crystal  space group  theory  remark  result
Fe7IrMnNi5  P4mm  PBEsol  doubtful; another spin order may be lower  total spin moment per formula unit 16.85 μB
V₂Nb₃Ge  C2/m, no. 12  r²SCAN  the magnetic order is undecided  total magnetic moment per formula unit 0.00 μ_B
Cu2MgGeO4  P2/c  r²SCAN  -  magnetic moment per formula unit 0.00 μB
Co₈Y₂SiGe  Immm, no. 71  r²SCAN  another spin order may be lower  total spin moment 12.58 μB per formula unit
SnAlLiS₄  Imma, no. 74  rev-vdW-DF2  -  net moment 0.00 μB/formula unit
BiInO4  P2/c  HSE06  -  total magnetic moment per formula unit 0.00 μB
Ga₂MoSi  P4/nmm, no. 129  r²SCAN  -  total magnetic moment 0.00 μB per formula unit
Zn₃YP₃  Cmcm, no. 63  r²SCAN  -  magnetic moment 0.00 μB/formula unit
BaMn2PAs  I4mm  WC  other calculations of this phase find no net moment  total spin moment 2.98 μB per formula unit
MnAgSe₂  R3m, no. 160  r²SCAN+SOC  -  magnetic moment per formula unit 4.00 μB
SrCaZrMnO6  Pmmm  SCAN  another spin order may be lower  total spin moment 3.01 μB/formula unit
PbAs₂S₁₂  P1, no. 1  PBE  -  magnetic moment 0.00 μB per formula unit